First-principles data

We ran r2SCAN on Ti3NiRh2GaAl2 (Amm2) and found that its average Bader charge of Ti is 1.41 e, its average Bader charge of Ni is -2.33 e, its average Bader charge of Rh is -2.28 e, its average Bader charge of Ga is -0.21 e and its average Bader charge of Al is 1.43 e.
When UCrC₂ (Pnma) is calculated with r2SCAN, the average Bader charge of U is 1.93 e, the average Bader charge of Cr is 1.22 e and the average Bader charge of C is -1.57 e.
When Tb2Ni3B6 (Cmmm) is calculated with r2SCAN, the average Bader charge of Tb is 1.70 e, the average Bader charge of Ni is -0.12 e and the average Bader charge of B is -0.51 e.
When Tl2ReI2Cl4 (C2/m) is calculated with r2SCAN+rVV10, the average Bader charge of Tl is 0.73 e, the average Bader charge of Re is 1.56 e, the average Bader charge of I is -0.34 e and the average Bader charge of Cl is -0.58 e.
When Na₃Cr₂SbTe₆ (C2/m) is calculated with r2SCAN+rVV10, the average Bader charge of Na is 0.84 e, the average Bader charge of Cr is 1.06 e, the average Bader charge of Sb is 0.72 e and the average Bader charge of Te is -0.89 e.
When C₁₀H₁₂CuN₂O₈S₂ (P2₁/c) is calculated with r2SCAN+rVV10, the average Bader charge of N is -1.32 e, the average Bader charge of H is 0.30 e, the average Bader charge of Cu is 1.22 e, the average Bader charge of C is 0.19 e, the average Bader charge of O is -1.36 e and the average Bader charge of S is 3.43 e.
When CuAs₂Cl (R3m) is calculated with r2SCAN+rVV10, the average Bader charge of Cu is 0.62 e, the average Bader charge of As is 0.00 e and the average Bader charge of Cl is -0.61 e.
We ran r2SCAN on MgGa (C2/m) and found that its average Bader charge of Mg is 1.51 e and its average Bader charge of Ga is -1.51 e.
When PtBi₂S (R3̄m) is calculated with r2SCAN, the average Bader charge of Pt is -0.96 e, the average Bader charge of Bi is 0.91 e and the average Bader charge of S is -0.86 e.
We ran r2SCAN on TiRh (Cmcm) and found that its average Bader charge of Ti is 1.48 e and its average Bader charge of Rh is -1.48 e.
We ran r2SCAN on BaLu2Si3O10 (P21/m) and found that its average Bader charge of Ba is 1.67 e, its average Bader charge of Lu is 2.27 e, its average Bader charge of Si is 3.32 e and its average Bader charge of O is -1.62 e.
We ran r2SCAN on Sc₆Se₅ (C2/m) and found that its average Bader charge of Sc is 1.39 e and its average Bader charge of Se is -1.67 e.
When La₄Ga₆O₁₅ (Ima2) is calculated with r2SCAN, the average Bader charge of La is 2.22 e, the average Bader charge of Ga is 1.91 e and the average Bader charge of O is -1.35 e.
We ran r2SCAN+rVV10 on AuInI₄ (I4̄) and found that its average Bader charge of Au is 0.01 e, its average Bader charge of In is 1.13 e and its average Bader charge of I is -0.29 e.
When Mg4Ga3 (P63/m) is calculated with r2SCAN, the average Bader charge of Mg is 1.33 e and the average Bader charge of Ga is -1.78 e.
We ran r2SCAN on Sc₂Mg₅Zr (Amm2) and found that its average Bader charge of Sc is 0.90 e, its average Bader charge of Mg is 0.58 e and its average Bader charge of Zr is -4.70 e.
We ran r2SCAN on La₅Ni₅Cu₂ (C2/m) and found that its average Bader charge of La is 1.23 e, its average Bader charge of Ni is -0.97 e and its average Bader charge of Cu is -0.65 e.
When CaZn₂Si₂ (P4/nmm) is calculated with r2SCAN, the average Bader charge of Ca is 1.41 e, the average Bader charge of Zn is -0.03 e and the average Bader charge of Si is -0.67 e.
When Y2NiAl7 (I41md) is calculated with r2SCAN, the average Bader charge of Y is 1.60 e, the average Bader charge of Ni is -3.15 e and the average Bader charge of Al is 0.09 e.
We ran r2SCAN on Cs₂PdAuO₄ (Amm2) and found that its average Bader charge of Cs is 0.87 e, its average Bader charge of Pd is 0.99 e, its average Bader charge of Au is 1.09 e and its average Bader charge of O is -0.96 e.
When SrScPt₂Ga (I4̄m2) is calculated with r2SCAN, the average Bader charge of Sr is 1.40 e, the average Bader charge of Sc is 1.58 e, the average Bader charge of Pt is -1.58 e and the average Bader charge of Ga is 0.18 e.
We ran r2SCAN on Ca3Cu4Sn4 (Immm) and found that its average Bader charge of Ca is 1.37 e, its average Bader charge of Cu is -0.34 e and its average Bader charge of Sn is -0.69 e.
When Sc₄SnC₂Bi (P6̄m2) is calculated with r2SCAN, the average Bader charge of Sc is 1.64 e, the average Bader charge of Sn is -1.09 e, the average Bader charge of C is -2.27 e and the average Bader charge of Bi is -0.91 e.
When Hf₇Co₂Sn₂ (Imm2) is calculated with r2SCAN, the average Bader charge of Hf is 1.05 e, the average Bader charge of Co is -2.22 e and the average Bader charge of Sn is -1.45 e.